## HfGe2Si3N8 [Cm]
DFT-PBEsol results
unit-cell volume (Z = 2): 272.6 Å³

## Zr2CN [P4/mmm]
r2SCAN+D3(BJ)-ATM results
unit-cell volume (4 atoms): 49.90 Å³
volume per atom: 12.47 Å³

## In2S2Se [P-3m1]
PBE+D3(BJ) results
unit-cell volume (Z = 1): 135.4 Å³

## PZT 50/50 [I4mm]
DFT-r2SCAN results
unit-cell volume: 271.6 Å³
number of atoms in the cell: 20
volume per atom: 13.58 Å³

## TiCrC2 [R-3m]
PET-OMat-S (machine-learned potential) results
unit-cell volume (hexagonal axes, Z = 3): 111.5 Å³

## La3CeO4Cl4 [Pmm2]
r2SCAN+U results
unit-cell volume: 234.2 Å³
number of formula units Z: 1

## Zr4CP4 [I4/mmm]
DFT (LDA) results
unit-cell volume (Z = 2): 415.1 Å³
volume per atom: 23.06 Å³

## LuAl31Sb16P16 [C2]
HSEsol results
unit-cell volume (Z = 2): 3113 Å³

## K2SnH5F [I4mm]
DFT (LDA) results
unit-cell volume (18 atoms): 247.3 Å³
volume per atom: 13.74 Å³

## La3Mg [P4/mmm]
DFT-r2SCAN results
unit-cell volume (4 atoms): 137.3 Å³

## willemite-II silicon nitride [I-43d]
SCAN results
unit-cell volume: 266.2 Å³
number of formula units Z: 4

## CaPt2Cd [Fm-3m]
AM05 results
unit-cell volume: 291.5 Å³
number of formula units Z: 4